First-principles data

formula, space group, system, method, azimuthally averaged tensile surface stress [N/m]
Ru2Zn3Sn2(001) slab, Pnma, "Sn-terminated, with Zn beneath", r2SCAN meta-GGA, 1.4
delta-Ni5Ga3(221) slab, -, "NiGa-terminated, with Ni3Ga beneath", r2SCAN meta-GGA, 3.7
KNbPdTe3(001) slab, P2_1/m, "Te-terminated, with Te and Nb beneath", r2SCAN+rVV10, 0.8
Sc3Ir4Al(011) slab, Pmmm, "terminated by a half-occupied layer of IrAl, with ScIr beneath", r2SCAN meta-GGA, 1.7
La5Sn3(0001) slab, P6_3/mcm, "terminated by a half-occupied layer of La, with La3Sn3 beneath", r2SCAN meta-GGA, 0.2
Y5Pd2In4(010) slab, Pbam, "terminated by a half-occupied layer of Y, with In and Y beneath", r2SCAN meta-GGA, 0.9
CaHg2(0001) slab, P6/mmm, "terminated by a half-occupied layer of Hg, with Ca beneath", r2SCAN meta-GGA, 0.4
Sc3Rh4Zn(10-11) slab, R-3m, "terminated by a half-occupied layer of Zn, with Rh beneath", r2SCAN meta-GGA, 1.5